Crystal & Symmetry & Theory & Result \\
\hline
HfRhIrSn & #119 & DFT-r2SCAN & density of states at the Fermi level 0.16 per eV per atom \\
LaSi₃N₅ & #19 & DFT-r2SCAN & refractive index for light polarized along the a axis 2.238; index of refraction for b-polarized light 2.233; n_c 2.223 \\